Task: estimate the r2SCAN+U result for quadruple perovskite CaCu3Mn4O12.
Answer: magnetization 0.56 T

Task: estimate the DFT-r2SCAN result for Sr2RhAu3Ga4 [P-4m2].
Answer: L* 84, CIE 1976 a* coordinate 2, colour coordinate b* 6 and colour coordinate C* (CIELAB) 6

Q: What does mBEEF give for a (101)-oriented tetragonal PdAg4Zn5 surface [P4/mmm] (t_film = 6.0 Å) (remark: doubtful: it includes the strain energy of another functional's geometry)?
A: The specific surface energy is 1.01 J/m2.

Task: estimate the DFT-r2SCAN result for tetragonal MnFeRh4Ga2 [P4/mmm].
Answer: D(EF) 0.12 per eV per atom